ZnGaAlTe3Se in P1 was studied in r²SCAN+rVV10, where its Vzz(Se) equals -17.9 ×10²¹ V/m² and its η of the EFG at Se equals 0.62.

Cs2CdF5 in No. 123 was studied in r2SCAN, where its Vzz(Cs) equals 8.00 ×10²¹ V/m², its η of the EFG at Cs equals 0.17, its absolute value of the nuclear quadrupole coupling constant of cesium equals 0.663 MHz, its highest zero-field quadrupole resonance frequency of the Cs nuclei equals 0.142 MHz, its Vzz(Cd) equals -5.15 ×10²¹ V/m² and its η of the EFG at Cd equals 0.00.

LaPtH5 in C2/c was studied in r2SCAN, where its Vzz(La) equals -10.5 ×10²¹ V/m², its η of the EFG at La equals 0.35, its absolute value of the nuclear quadrupole coupling constant of lanthanum equals 52.3 MHz and its highest zero-field quadrupole resonance frequency of the La nuclei equals 11.1 MHz.

C9H10ClNO5S in P-1 was studied in r²SCAN+rVV10, where its Vzz(N) equals -2.48 ×10²¹ V/m², its η of the EFG at N equals 0.01, its absolute value of the nuclear quadrupole coupling constant of nitrogen equals 1.23 MHz, its highest zero-field quadrupole resonance frequency of the N nuclei equals 0.924 MHz, its Vzz(S) equals -20.5 ×10²¹ V/m² and its η of the EFG at S equals 0.42.

Within r2SCAN, Sc2MgPd2 in No. 71 is found to have a Vzz(Sc) of -1.40 ×10²¹ V/m², a η of the EFG at Sc of 0.16, an absolute value of the nuclear quadrupole coupling constant of scandium of 7.46 MHz, a highest zero-field quadrupole resonance frequency of the Sc nuclei of 1.59 MHz, a Vzz(Mg) of 2.77 ×10²¹ V/m² and a η of the EFG at Mg of 0.53.

Li2Au2GaGe in No. 187 was studied in r2SCAN, where its Vzz(Li) equals 0.02 ×10²¹ V/m², its Vzz(Ga) equals 9.94 ×10²¹ V/m², its η of the EFG at Ga equals 0.00, its absolute value of the nuclear quadrupole coupling constant of gallium equals 41.1 MHz, its highest zero-field quadrupole resonance frequency of the Ga nuclei equals 20.5 MHz and its Vzz(Ge) equals 11.6 ×10²¹ V/m².

Sc4Ni2CuGa in No. 166 was studied in r2SCAN, where its Vzz(Ni) equals -0.16 ×10²¹ V/m², its η of the EFG at Ni equals 0.00, its absolute value of the nuclear quadrupole coupling constant of nickel equals 0.633 MHz, its highest zero-field quadrupole resonance frequency of the Ni nuclei equals 0.316 MHz, its Vzz(Cu) equals 0.09 ×10²¹ V/m² and its η of the EFG at Cu equals 0.00.

Within r2SCAN, NiRh5Pt4 in No. 123 is found to have a Vzz(Ni) of 0.41 ×10²¹ V/m², a η of the EFG at Ni of 0.00, an absolute value of the nuclear quadrupole coupling constant of nickel of 1.62 MHz and a highest zero-field quadrupole resonance frequency of the Ni nuclei of 0.811 MHz.

Within r2SCAN, Fe4CoNi7 in No. 2 is found to have a Vzz(Co) of 3.61 ×10²¹ V/m², a η of the EFG at Co of 0.19, an absolute value of the nuclear quadrupole coupling constant of cobalt of 36.7 MHz and a highest zero-field quadrupole resonance frequency of the Co nuclei of 7.84 MHz.

Y3Ir2PdIn3 in No. 189 was studied in r2SCAN, where its Vzz(Y) equals 4.60 ×10²¹ V/m², its η of the EFG at Y equals 0.93, its Vzz(Pd) equals 3.22 ×10²¹ V/m², its η of the EFG at Pd equals 0.00, its absolute value of the nuclear quadrupole coupling constant of palladium equals 51.3 MHz and its highest zero-field quadrupole resonance frequency of the Pd nuclei equals 15.4 MHz.

Within r²SCAN+rVV10, Rb2TaNiS4 in No. 70 is found to have a Vzz(S) of 4.49 ×10²¹ V/m², a η of the EFG at S of 0.12, an absolute value of the nuclear quadrupole coupling constant of sulfur of 7.54 MHz and a highest zero-field quadrupole resonance frequency of the S nuclei of 3.78 MHz.

Within r²SCAN+rVV10, Ba3Mg2Sb4 in No. 12 is found to have a Vzz(Mg) of 0.50 ×10²¹ V/m², a η of the EFG at Mg of 0.87, an absolute value of the nuclear quadrupole coupling constant of magnesium of 2.41 MHz and a highest zero-field quadrupole resonance frequency of the Mg nuclei of 0.653 MHz.

Within r2SCAN, EuIrAgH6 in No. 216 is found to have a Vzz(Eu) of 0.00 ×10²¹ V/m², a Vzz(Ir) of 0.00 ×10²¹ V/m², a Vzz(Ag) of 0.00 ×10²¹ V/m², a Vzz(H) of 1.10 ×10²¹ V/m², a η of the EFG at H of 0.28 and an absolute value of the nuclear quadrupole coupling constant of hydrogen of 0.076 MHz.

V2WFe in No. 123 was studied in r2SCAN, where its Vzz(V) equals 0.79 ×10²¹ V/m², its η of the EFG at V equals 0.00, its absolute value of the nuclear quadrupole coupling constant of vanadium equals 0.999 MHz, its highest zero-field quadrupole resonance frequency of the V nuclei equals 0.214 MHz, its Vzz(W) equals 12.6 ×10²¹ V/m² and its η of the EFG at W equals 0.00.

Sr3CaTe4 in No. 65 was studied in r²SCAN+rVV10, where its Vzz(Ca) equals 0.093 ×10²¹ V/m², its η of the EFG at Ca equals 0.45, its absolute value of the nuclear quadrupole coupling constant of calcium equals 0.091 MHz and its highest zero-field quadrupole resonance frequency of the Ca nuclei equals 0.019 MHz.

Within r²SCAN+rVV10, BaAgNbS4 in No. 11 is found to have a Vzz(Nb) of -5.78 ×10²¹ V/m², a η of the EFG at Nb of 0.17, an absolute value of the nuclear quadrupole coupling constant of niobium of 44.7 MHz and a highest zero-field quadrupole resonance frequency of the Nb nuclei of 7.44 MHz.

Within r²SCAN+rVV10, Cs2TaNiS4 in No. 70 is found to have a Vzz(S) of 4.34 ×10²¹ V/m², a η of the EFG at S of 0.16, an absolute value of the nuclear quadrupole coupling constant of sulfur of 7.28 MHz and a highest zero-field quadrupole resonance frequency of the S nuclei of 3.65 MHz.

Within r2SCAN, Zr2Rh2Ga in No. 71 is found to have a Vzz(Zr) of 1.73 ×10²¹ V/m², a η of the EFG at Zr of 0.86, an absolute value of the nuclear quadrupole coupling constant of zirconium of 7.35 MHz, a highest zero-field quadrupole resonance frequency of the Zr nuclei of 1.99 MHz, a Vzz(Rh) of 12.4 ×10²¹ V/m² and a η of the EFG at Rh of 0.45.

Within r²SCAN+rVV10, BaZnCl4 in No. 52 is found to have a Vzz(Ba) of -1.87 ×10²¹ V/m², a η of the EFG at Ba of 0.79, an absolute value of the nuclear quadrupole coupling constant of barium of 10.7 MHz, a highest zero-field quadrupole resonance frequency of the Ba nuclei of 5.87 MHz, a Vzz(Zn) of -1.61 ×10²¹ V/m² and a η of the EFG at Zn of 0.26.

CsCaPO4 in No. 11 was studied in r2SCAN, where its Vzz(Cs) equals 8.93 ×10²¹ V/m², its η of the EFG at Cs equals 0.76, its absolute value of the nuclear quadrupole coupling constant of cesium equals 0.741 MHz, its highest zero-field quadrupole resonance frequency of the Cs nuclei equals 0.149 MHz, its Vzz(Ca) equals 1.66 ×10²¹ V/m² and its η of the EFG at Ca equals 0.60.

Within r²SCAN+rVV10, Cs3ICl6 in No. 55 is found to have a Vzz(I) of -167 ×10²¹ V/m², a η of the EFG at I of 0.05, an absolute value of the nuclear quadrupole coupling constant of iodine of 2786 MHz and a highest zero-field quadrupole resonance frequency of the I nuclei of 835 MHz.

K2Zn2CrSe4 in No. 12 was studied in r²SCAN+rVV10, where its Vzz(K) equals 0.82 ×10²¹ V/m², its η of the EFG at K equals 0.65, its absolute value of the nuclear quadrupole coupling constant of potassium equals 1.20 MHz, its highest zero-field quadrupole resonance frequency of the K nuclei equals 0.639 MHz, its Vzz(Zn) equals 2.66 ×10²¹ V/m² and its η of the EFG at Zn equals 0.89.

HfZrNiAs in P21/m was studied in r2SCAN, where its Vzz(Hf) equals -8.42 ×10²¹ V/m², its η of the EFG at Hf equals 0.56, its absolute value of the nuclear quadrupole coupling constant of hafnium equals 686 MHz, its highest zero-field quadrupole resonance frequency of the Hf nuclei equals 142 MHz, its Vzz(Zr) equals -2.43 ×10²¹ V/m² and its η of the EFG at Zr equals 0.25.

Within r2SCAN, La2SbS5 in No. 55 is found to have a Vzz(La) of 6.32 ×10²¹ V/m², a η of the EFG at La of 0.59, an absolute value of the nuclear quadrupole coupling constant of lanthanum of 31.5 MHz, a highest zero-field quadrupole resonance frequency of the La nuclei of 6.50 MHz, a Vzz(Sb) of -0.94 ×10²¹ V/m² and a η of the EFG at Sb of 0.65.

LaIr4Ga in No. 191 was studied in r2SCAN, where its Vzz(Ga) equals -11.1 ×10²¹ V/m², its η of the EFG at Ga equals 0.00, its absolute value of the nuclear quadrupole coupling constant of gallium equals 46.0 MHz and its highest zero-field quadrupole resonance frequency of the Ga nuclei equals 23.0 MHz.

Within r2SCAN, NiAs-type MnAs is found to have a Vzz(Mn) of -2.62 ×10²¹ V/m², a η of the EFG at Mn of 0.02, an absolute value of the nuclear quadrupole coupling constant of manganese of 20.9 MHz, a highest zero-field quadrupole resonance frequency of the Mn nuclei of 6.28 MHz, a Vzz(As) of 1.65 ×10²¹ V/m² and a η of the EFG at As of 0.09.

Within r2SCAN, V2NiCu in No. 123 is found to have a Vzz(V) of 1.73 ×10²¹ V/m², a η of the EFG at V of 0.00, an absolute value of the nuclear quadrupole coupling constant of vanadium of 2.17 MHz, a highest zero-field quadrupole resonance frequency of the V nuclei of 0.465 MHz, a Vzz(Ni) of 0.11 ×10²¹ V/m² and a η of the EFG at Ni of 0.00.

Within r²SCAN+rVV10, CuNiMnTe3 in No. 11 is found to have a Vzz(Cu) of 1.02 ×10²¹ V/m², a η of the EFG at Cu of 0.08, an absolute value of the nuclear quadrupole coupling constant of copper of 5.45 MHz, a highest zero-field quadrupole resonance frequency of the Cu nuclei of 2.73 MHz, a Vzz(Ni) of 1.22 ×10²¹ V/m² and a η of the EFG at Ni of 0.25.

Within r2SCAN, Ba2CdZnAs2F2 in No. 115 is found to have a Vzz(Ba) of 2.67 ×10²¹ V/m², a η of the EFG at Ba of 0.02, an absolute value of the nuclear quadrupole coupling constant of barium of 15.3 MHz, a highest zero-field quadrupole resonance frequency of the Ba nuclei of 7.63 MHz, a Vzz(Cd) of -1.26 ×10²¹ V/m² and a η of the EFG at Cd of 0.00.

Within r2SCAN, CaLa2Pt in No. 160 is found to have a Vzz(Ca) of 0.07 ×10²¹ V/m², a η of the EFG at Ca of 0.00, an absolute value of the nuclear quadrupole coupling constant of calcium of 0.068 MHz and a highest zero-field quadrupole resonance frequency of the Ca nuclei of 0.015 MHz.

Mg4Au2Ga in No. 166 was studied in r2SCAN, where its Vzz(Ga) equals 1.30 ×10²¹ V/m², its η of the EFG at Ga equals 0.00, its absolute value of the nuclear quadrupole coupling constant of gallium equals 5.36 MHz and its highest zero-field quadrupole resonance frequency of the Ga nuclei equals 2.68 MHz.

Within r²SCAN+rVV10, SiH in P-3m1 is found to have a Vzz(Si) of -1.17 ×10²¹ V/m², a η of the EFG at Si of 0.00, a Vzz(H) of 1.38 ×10²¹ V/m², a η of the EFG at H of 0.00, an absolute value of the nuclear quadrupole coupling constant of hydrogen of 0.095 MHz and a highest zero-field quadrupole resonance frequency of the H nuclei of 0.072 MHz.